DFT results

hybrid DFT (HSE06) gives scandium(III) selenide [C2/m, monoclinic] a calculated band-gap energy of 1.40 eV. Experiment gives Sc2Se3 (Fddd) a band gap of 2.13 eV.